Task: estimate the r²SCAN with HSE06 band edges result for a magnesium atom occupying a gallium lattice site ($\mathrm{Mg_{Ga}}$) in Ga$_{2}$Ge$_{2}$O$_{8}$Sr (space group P2$_{1}$/c) (site 4e at 0.43 0.08 0.73).
Answer: ZPL of the conduction-band-to-defect transition (initial charge state 0) 3.13 eV, reorganization energy for electron capture by the q = 0 defect 1.29 eV, average phonon energy ⟨ħω⟩ for electron trapping at a defect of charge 0 59 meV, lower bound on the Huang–Rhys factor S for electron capture in charge state 0 21.8, classical activation energy for non-radiative electron capture by a centre of charge 0 0.65 eV and free-to-bound emission peak (radiative electron capture, initial q = 0) 1.84 eV

Q: What does r²SCAN with HSE06 band edges give for aluminum on the titanium site ($\mathrm{Al_{Ti}}$) in Al$_{2}$MgO$_{6}$Ti (space group R3)?
A: The ZPL of the conduction-band-to-defect transition (initial charge state 0) is 3.83 eV, the reorganization energy for electron capture by the q = 0 defect is 1.37 eV, the average phonon energy ⟨ħω⟩ for electron trapping at a defect of charge 0 is 69 meV, the lower bound on the Huang–Rhys factor S for electron capture in charge state 0 is 19.9, the classical activation energy for non-radiative electron capture by a centre of charge 0 is 1.11 eV and the free-to-bound emission peak (radiative electron capture, initial q = 0) is 2.47 eV.

Q: What does r²SCAN with HSE06 band edges give for N on O's site in ScIn(BO3)2 (space group R-3) (remark: further charges may be stable)?
A: The ZPL of the conduction-band-to-defect transition (initial charge state 0) is 3.17 eV, the reorganization energy for electron capture by the q = 0 defect is 1.18 eV, the average phonon energy ⟨ħω⟩ for electron trapping at a defect of charge 0 is 85 meV, the lower bound on the Huang–Rhys factor S for electron capture in charge state 0 is 13.8, the classical activation energy for non-radiative electron capture by a centre of charge 0 is 0.85 eV and the free-to-bound emission peak (radiative electron capture, initial q = 0) is 1.99 eV.

Q: What does r²SCAN with HSE06 band edges give for Zr on Sc's site in Lu3ScO6 (space group R-3) (site 3b at 0 0 0.5) (remark: further charges may be stable)?
A: The ZPL (h⁺ capture at q = 0) is 5.14 eV, the Franck-Condon shift d$_{FC}$ for capture of a hole by a center of charge 0 is 1.40 eV, the average phonon energy ⟨ħω⟩ for hole trapping at a defect of charge 0 is 51 meV, the Huang–Rhys factor (lower bound) for hole capture in the 0 charge state is 27.3 and the E$_{em}$ (radiative h⁺ capture, initial charge 0) is 3.74 eV.